nickel niobium sulfide (NiNb₃S₆) (P6₃22, hexagonal), double counting: fixed, bands: pbesol, kelvin: 600 | PBEsol+DMFT at 600 K with a fixed double counting | magnetic ions' share of the states at the poorer edge of the gap by DMFT, taken as 0 if there is no gap or a wide band sets it: 0.00 %
Ti-Nb-Mn compound TiNbMn₂ (Fm3̄m, cubic), double counting: fixed, bands: pbesol, kelvin: 600 | PBEsol+DMFT at 600 K with a fixed double counting | magnetic ions' share of the states at the poorer edge of the gap by DMFT, taken as 0 if there is no gap or a wide band sets it: 0.00 %
lithium manganese oxide (Li₅Mn₇O₁₆) (P2/m, monoclinic), double counting: following, bands: pbesol, kelvin: 600 | PBEsol+DMFT at 600 K | magnetic ions' share of the states at the poorer edge of the gap by DMFT, taken as 0 if there is no gap or a wide band sets it: 8 %
niobium sulfide (Nb₇S₈) (P3m1, trigonal) | PBEsol+DMFT at 600 K with a fixed double counting | magnetic ions' share of the states at the poorer edge of the gap by DMFT, taken as 0 if there is no gap or a wide band sets it: 0.00 %
Mn2Ni2GeSi (Pmc21), double counting: fixed, kelvin: 600 | r²SCAN+DMFT at 600 K with a fixed double counting | magnetic ions' share of the states at the poorer edge of the gap by DMFT, taken as 0 if there is no gap or a wide band sets it: 0.00 %
Mn₆Si₂B (P6̄2m, hexagonal) | PBEsol+DMFT at 600 K with a fixed double counting | magnetic ions' share of the states at the poorer edge of the gap by DMFT, taken as 0 if there is no gap or a wide band sets it: 0.00 % | mean lasting moment of the Mn atoms by DMFT: 2.02 μB
Co-Ni compound Co₅Ni (P6̄2m, hexagonal), double counting: fixed, bands: r2scan, kelvin: 600 | r²SCAN+DMFT at 600 K with a fixed double counting | magnetic ions' share of the states at the poorer edge of the gap by DMFT, taken as 0 if there is no gap or a wide band sets it: 0.00 %
Fe-Cd compound FeCd (P6/mmm, hexagonal) | r²SCAN+DMFT at 600 K with a fixed double counting | magnetic ions' share of the states at the poorer edge of the gap by DMFT, taken as 0 if there is no gap or a wide band sets it: 0.00 % | mean lasting moment of the Fe atoms by DMFT: 2.14 μB